| compound | symmetry | case | method | remark | result | experiment |
|---|---|---|---|---|---|---|
| high tridymite (SiO2) | - | - | r2SCAN meta-GGA | - | minimum silicon–oxygen bond distance d_min 1.60 angstrom | - |
| Sc2Sb | P4/nmm | - | r2SCAN meta-GGA | - | bulk elastic modulus 77 GPa | - |
| AuCaAs | P-6m2 | -2.4% [1-100] uniaxial strain | GGA-PBEsol | - | mean atomic volume 22.1 Å³ per atom | - |
| CuAg2PO4 | P1 | V_Ag⁰ (5-fold site), 32-atom cell, chemical potentials of the pure elements | TM | doubtful: it includes the strain energy of another functional's geometry | defect formation enthalpy ΔHf 0.25 eV | - |
| rock salt PrO (110) | - | terminated by a half-occupied layer of PrO, with PrO beneath | r2SCAN meta-GGA | - | mean in-plane tensile surface stress 1.2 N/m | - |
| δ-Ga3Ni5 | - | - | r2SCAN meta-GGA | - | PDOS(EF) of nickel 3d orbitals per eV per atom of Ni 0.57; PDOS(EF) of gallium 4s orbitals per eV per atom of Ga 0.029; PDOS(EF) of gallium 4p orbitals per eV per atom of Ga 0.24 | - |
| non-crystalline Al0.43Si0.38Zr0.1B0.09O1.353N0.258 | - | - | r²SCAN+rVV10 | a learned potential made the glass; this method failed its lab check; its conductivities tend to be low | thermal conductivity at 300 K from Allen-Feldman theory 1.01 W/mK; thermal diffusivity κ/(ρc) at 300 K 0.477 mm²/s | - |
| GaCuSc4 | Cm | - | r2SCAN meta-GGA | - | minimum copper–gallium bond distance d_min 2.58 angstrom; minimum scandium–copper bond distance d_min 2.69 angstrom; minimum scandium–gallium bond distance d_min 2.77 angstrom | - |
| RhKCs2Cl6 (110) | Fm-3m | 11.2 Å thick | MACE-MPA-0 (machine-learned potential) | - | surface energy γ 0.22 J/m^2 | - |
| rutile-type ZrO2 | - | temperature: 300 | Boltzmann equation in r²SCAN | - | orientation-averaged phonon thermal conductivity at 300 K from r²SCAN Boltzmann transport calculations 18.56 W/mK; lattice contribution to the thermal conductivity along the least conducting axis at 300 K, calculated by solving the BTE with the r²SCAN functional 16.15 W/mK; max/min LTC anisotropy at 300 K (DFT-r2SCAN + BTE) 1.45; r2SCAN Boltzmann-equation mean phonon linewidth relative to frequency at 300 K 2.05 %; relative coherence contribution to the lattice thermal conductivity at 300 K (BTE, r2SCAN) 1.72 % | ZrO2 (phase not stated): thermal conductivity = 2 W/(m K) (typical value) |
| TaHfSi2 | P4/mmm | constrained to the HfTaAl2 lattice | GGA-PBEsol | - | ρλ along the c-axis 7.646 10⁻¹⁶ Ω m² | - |
| Sc3Na3GeO8 | R-3m | - | r²SCAN shifted to the HSE06 gap | - | no(589 nm) 1.89; real part of the refractive index for E ∥ c at 589 nm 1.75 | - |
| Sb2Te2S | R-3m | mobile holes (h⁺) | HSE06+SOC | - | Seebeck coefficient at 900 K and a carrier concentration of 1e+18 cm⁻³ 32 uV/K; Seebeck coefficient at 900 K and a carrier concentration of 1e+19 cm⁻³ 267 uV/K; Seebeck coefficient at 900 K and a carrier concentration of 1e+20 cm⁻³ 226 uV/K; Seebeck coefficient at 900 K and a carrier concentration of 1e+21 cm⁻³ 111 uV/K | - |
| Bi2SO6 | C2/c | - | r2SCAN meta-GGA | - | electron effective mass m* 0.55 m0 | - |
| NbCo | Pnma | - | r2SCAN meta-GGA | - | PDOS(EF) of niobium 4d orbitals per eV per atom of Nb 0.45; PDOS(EF) of cobalt 3d orbitals per eV per atom of Co 0.28 | - |
| monoclinic HfO2 | P21/c | Lu on Hf's site next to Si on Hf's site | HSE06 hybrid DFT | some electrons of Lu_Hf–Si_Hf(-2) may be the host's own | charge-state transition level (-/2-) referenced to the VBM 4.97 eV; charge-state transition level (-/2-) under the CBM 0.71 eV | - |
| ScYSb2 | R-3m | - | r²SCAN+rVV10 | - | ρλ along the worst axis 57.0 ×10⁻¹⁶ Ω m² | - |
| V2O3 | P1 | - | r²SCAN+U | - | energy above the convex hull 60 meV atom⁻¹; crystal density 4.80 g/cm³ | V2O3 (corundum, R-3c): density = 4.87 g/cm³ (given as specific gravity) |
| Sb2S3 | C2/m | Mössbauer hyperfine parameters of 121Sb | r²SCAN+rVV10 | - | average isomer shift relative to InSb -5.85 mm/s | - |
| Sn3TaS2Se6 | P2/m | - | rev-vdW-DF2 | - | computed VBM–CBM gap 0.00 eV | - |
| BiLaSrBaO6 | Cm | - | r2SCAN meta-GGA | - | mean atomic volume 16.6 Å³ per atom | - |
| Ga4GeS7 | Pc | - | r2SCAN meta-GGA | signs depend on the cell's orientation | piezoelectric stress constant (e11) 0.04 C m⁻²; piezoelectric stress constant (e12) 0.04 C m⁻²; piezoelectric stress constant (e13) 0.04 C m⁻²; piezoelectric stress constant (e15) 0.09 C m⁻²; piezoelectric stress constant (e24) -0.02 C m⁻²; piezoelectric stress constant (e26) 0.01 C m⁻² | - |
| HfTiN2 | I41/amd | (001) surface, 4.4 Å film | PBEsol+DMFT | - | maximum dynamically screened moment of a d shell in the paramagnetic state 0.144 Bohr magnetons; largest instantaneous d-shell magnetic moment 1.468 Bohr magnetons; quasiparticle mass enhancement 1.155 | - |
| GaHgSbTe | R3m | - | r²SCAN+SOC | The undoped crystal's own electrons and holes change the coefficient by 10 μV/K or more up to 10¹⁸ per cm³ at 300 K, up to 10¹⁹ at 600 K and up to 10²⁰ at 900 K, and the second set's often at heavier doping and lower temperature too. Those values, of which some even have their sign reversed, hang on the gap, and on giving electrons and holes the same relaxation time. r2SCAN can close a real gap. HSE06 gives these bands a gap of 0.01 eV | intrinsic thermopower at 300 K -50 uV/K; intrinsic thermopower at 600 K -70 uV/K; intrinsic thermopower at 900 K -100 uV/K | - |